N2H9InP2O8 in Fdd2, conduction electrons by r2SCAN + SOC => Seebeck coefficient at 900 K (doping 1e+18 per cm³) -538 μV/K, Seebeck coefficient at 900 K (doping 1e+19 per cm³) -341 μV/K, Seebeck coefficient at 900 K (doping 1e+20 per cm³) -159 μV/K
MgGa2Te4 in I-4, valence-band holes by r2SCAN + SOC => Seebeck coefficient at 600 K (doping 1e+18 per cm³) 607 μV/K, Seebeck coefficient at 600 K (doping 1e+19 per cm³) 410 μV/K, Seebeck coefficient at 600 K (doping 1e+20 per cm³) 220 μV/K, Seebeck coefficient at 600 K (doping 1e+21 per cm³) 79 μV/K
ZnIr2S4 in Fd-3m by GW (G0W0@r2SCAN) => theoretical band gap 1.8 eV
CrTaNbO6 in P42nm by PBEsol+U (remark: signs depend on the cell's orientation) => piezoelectric strain coefficient (d15) -0.2 pC/N, piezoelectric strain coefficient (d31) 0.8 pC/N, piezoelectric strain coefficient (d33) -1.8 pC/N
C10H8N4O2 in P-1 by r2SCAN+rVV10 => energy above hull 439 meV/atom, cohesive energy 4.97 eV/atom, density 1.53 g/cm³
Bi2Sn3Se6 in R-3m by HSE06 hybrid DFT => theoretical least direct gap 0.43 eV, theoretical band gap with spin-orbit coupling 0.05 eV
Cu3HfTe4 in P-43m by r2SCAN+rVV10 => elastic constant (C11) 60.5 GPa, elastic constant (C12) 25.5 GPa, elastic constant (C44) 18.6 GPa
Sc9HfAl2 in P4/mmm by r2SCAN meta-GGA => largest spin moment within a sphere 0.50 μB
CoMnO2(BO3) in P21/c by r2SCAN+U => density 5.03 g/cm³, energy above competing phases 52 meV/atom
tetragonal chalcocite (copper(I) sulfide) by r2SCAN shifted to the HSE06 gap => theoretical onset above band gap 0.19 eV, onset of direct absorption at 10 per μm 2.61 eV, direct absorption at 589 nm 3.6 per μm, efficiency of an ideal solar cell 0.5 μm thick by direct absorption 21.4 %
Fe3(PO4)2·8H2O in C2/m by r2SCAN+U+rVV10 => mean phonon frequency (Fe) 204 cm-1, mean phonon frequency (H) 1698 cm-1, mean phonon frequency (P) 634 cm-1, mean phonon frequency (O) 455 cm-1
Sr2LaTaO6 in R-3 by r2SCAN meta-GGA => volume 15 Å³ per atom
gadolinium titanate(110) in Fd-3m, terminated by half a layer of GdTi over 2 O by r2SCAN meta-GGA => moment within spheres of topmost atoms (Gd) 6.80 μB
ScNb3(PO4)6 in R3, holes by r2SCAN + SOC (remark: The holes are so heavy that they may hop rather than move in bands, which the calculation assumes) => Seebeck coefficient at 900 K (doping 1e+18 per cm³) 830 μV/K, Seebeck coefficient at 900 K (doping 1e+19 per cm³) 632 μV/K, Seebeck coefficient at 900 K (doping 1e+20 per cm³) 433 μV/K, Seebeck coefficient at 900 K (doping 1e+21 per cm³) 233 μV/K
C6H4CdN4S2 in P21/m by r2SCAN+rVV10 => highest phonon frequency 3192 cm-1, mean phonon frequency 865 cm-1, Debye temperature of the mean phonon frequency 1659 K, widest phonon gap 1028 cm-1, zero point energy 160.8 meV/atom, isochoric specific heat at 298 K 0.703 J/(g K)
rhombohedral gallium fluoride(10-10), slab thickness = 7.2 Å by GGA-PBEsol => surface electron affinity 5.5 eV
La2Zn2AsSbO2 in P4mm by GAM => lowest optical phonon at the zone centre (negative if imaginary) 40.76 cm⁻¹
MgMn(CO3)2 in R-3 by r2SCAN+U => gap slope with pressure -26.2 meV/GPa, theoretical gap slope with log volume 2.88 eV, theoretical least direct gap slope with log volume 3.17 eV, log moment slope with log volume 0.04, hydrostatic bulk modulus 110 GPa
Sc2V3O8 in P-1 by r2SCAN+U => elastic constant (C11) 288 GPa, elastic constant (C12) 123 GPa, elastic constant (C13) 129 GPa, elastic constant (C22) 314 GPa, elastic constant (C23) 121 GPa, elastic constant (C33) 356 GPa
Cd3Zn2Se2Te3 in R3m, -1.5% biaxial strain in the (0001) plane by HSE06 hybrid DFT => theoretical band gap 1.2 eV
Sr2Cu3O4Cl2 in I4/mmm by r2SCAN meta-GGA => hole mass (in the ab plane) 0.92 m_e
Tl2OsO2F4 in C2/m by r2SCAN meta-GGA => mean Bader charge (Tl) 0.92 e, mean Bader charge (Os) 2.66 e, mean Bader charge (O) -0.85 e, mean Bader charge (F) -0.70 e
ordered BaTe0.25Se0.75 in Pmmm by r2SCAN and r2SCAN+rVV10 => static permittivity 12
Zr8MnCu in P-3m1 by r2SCAN meta-GGA => volume 22 Å³ per atom